Simulation summary

CaLa3Zn2 [Pmc21, No. 26]
functional: DFT (r2SCAN)
product of resistivity and electron mean free path along the least favourable axis: 39.3 ×10⁻¹⁶ Ω m²

TaNb5C4 [C2/m]
functional: DFT (r2SCAN)
product of resistivity and electron mean free path along the least favourable axis: 36.7 ×10⁻¹⁶ Ω m²

Zr2Se3 [P-31c, No. 163]
functional: DFT (r2SCAN)
mean atomic volume: 23.7 Å³/atom

Y3Mg3CuZn2 [P-62m, No. 189]
functional: DFT (r2SCAN)
Drude plasma frequency in the a direction: 2.9 eV
c-axis plasma frequency: 4.8 eV

ordered Ba0.75Ca0.25Pd2 [R3m, No. 160]
functional: DFT (r2SCAN)
first-neighbor distance r(Pd–Pd): 2.75 Å
NN Ca–Pd separation: 3.21 Å
NN Ba–Pd separation: 3.22 Å

wurtzite ZnO [P63mc], neutral O vacancy
functional: r²SCAN with the RPA's correction
RPA-corrected vacancy formation energy of the most electronegative element: 4.33 eV

CsTlGeOS2 [C2/m, No. 12]
functional: r²SCAN+rVV10
conduction-band effective mass: 0.77 mₑ

CaCo2In9 [P6/mmm, No. 191]
functional: DFT (r2SCAN)
average volume of calcium atoms by Bader partitioning: 18.9 Å3
average volume of cobalt atoms by Bader partitioning: 15.2 Å3
average volume of indium atoms by Bader partitioning: 25.0 Å3

(NO2)TaF6 [Cmmm, No. 65]
functional: r²SCAN+rVV10 shifted to the HSE06 gap
refractive index n (λ → ∞): 1.56
optical dielectric constant: 2.44
n at 589 nm: 1.58
long-wavelength birefringence: 0.237
birefringence at 589 nm: 0.247
Abbe's number: 59

CmTaO4 [C2/c, No. 15]
functional: DFT (r2SCAN)
energy separation to the next valence band of the same spin: 0.10 eV

ordered Ge0.4375Si0.5625 [Cm, No. 8], neutral missing Si atom (site 7 of 9), Ge-rich environment, 48 atoms per supercell
functional: optB86b-vdW
remark: doubtful: it includes the strain energy of another functional's geometry
formation energy: 3.17 eV

KYbP2O7 [P21/c]
functional: hybrid DFT (HSE06)
computed minimum direct energy gap: 4.99 eV